Computed values

Hf5MoSi4 (space group P4/m, tetragonal) by DFT-r2SCAN → bulk modulus 165 GPa
L10 AuCu (space group P4/mmm), Mn substituting for Cu, 1 in 16 by optB88-vdW (remark: doubtful: it includes the strain energy of another functional's geometry) → substitution energy 0.16 eV
glassy O-Hf-Si (16.7 at.% Hf and 16.7 at.% Si, balance O), substitutional P impurity at the Si site (P_Si) by DFT-HSE06 (remark: this method failed its lab check; a learned potential made the glass) → standard deviation of the thermodynamic transition level ε(+1/0) with respect to the VBM, over sites 0.19 eV, standard deviation of the thermodynamic transition level ε(0/-1) with respect to the VBM, over sites 0.65 eV, standard deviation of the thermodynamic transition level ε(+1/-1) with respect to the VBM, over sites 0.33 eV
As4Pd4Ti3 (space group Pm, monoclinic) by DFT-r2SCAN → mean Bader effective charge Q_B of Ti 1.48 e, mean Bader effective charge Q_B of Pd -0.42 e, mean Bader effective charge Q_B of As -0.69 e
NaO4Rb2Tc (space group I-4, tetragonal) by DFT-r2SCAN → electron effective mass m* 1.66 m0
CaZn5 (space group P6/mmm, hexagonal) by DFT-r2SCAN → NN Zn–Zn separation 2.59 Å, d_NN(Ca–Zn) 3.07 Å
GaMnNiPd (space group I-4m2, tetragonal), under biaxial strain of +2% in the (001) plane, other dimensions fixed by SCAN → total magnetic moment per atom 1.12 μ_B/atom
CsBiSTe (space group R3m) by DFT (LDA) (remark: doubtful: it includes the strain energy of another functional's geometry) → E_f -0.74 eV per atom
N2V3 (space group R-3c, rhombohedral) by r2SCAN with the coupling to phonons → Sommerfeld coefficient γ (r2SCAN, SOC-corrected where applicable) 15.66 mJ/(mol K²)
Ca4Ga5Sc (space group P4/mmm, tetragonal) by DFT-r2SCAN → ρλ along the worst axis 21.4 ×10⁻¹⁶ Ω m²
wurtzite-stannite Ag2HgS4Sn by GW (G₀W₀@r2SCAN) → quasiparticle renormalization factor Z at the VBM 0.71, spectral weight of the quasiparticle peak at the CBM 0.75
AlNV2 (space group P63/mmc, hexagonal) by DFT-HSE06 → calculated band gap 0.00 eV